Simulation summary

RbSrVCl₆ (P312, no. 149) was studied in r²SCAN+U+rVV10, where its computed minimum direct band gap equals 1.64 eV.